{"formula": "Ag4SF2", "sg": "P2/m, No. 10", "xc": "r2SCAN", "electronic density of states at the Fermi level N(EF) [per eV per atom]": 0.20}
{"formula": "LaNiSn", "sg": "Pnma, No. 62", "case": "dilute Cu dopant", "xc": "r2SCAN", "remark": "it replaces Ni; with a chemical potential of -0.09 eV for the replaced atom", "impurity solution energy relative to its pure element [eV]": 0.00}
{"formula": "Ba3InSe4Br", "sg": "I4/mcm, No. 140", "case": "Mg incorporated on the In sublattice (Mg_{In})", "xc": "r2SCAN+rVV10 with HSE06 band edges", "(1+/0) charge transition level above the VBM [eV]": 0.57, "(1+/0) charge transition level below the CBM [eV]": 2.58, "(0/1-) charge transition level above the VBM [eV]": 0.67, "(0/1-) charge transition level below the CBM [eV]": 2.48}
{"formula": "alpha-SrMnO3 (10-10) surface", "sg": "P63/mmc, No. 194", "case": "outermost layer half a layer of Sr2O2, subsurface 2 O, from the bulk band edges", "xc": "r2SCAN+U", "E_vac − E_CBM [eV]": 2.55}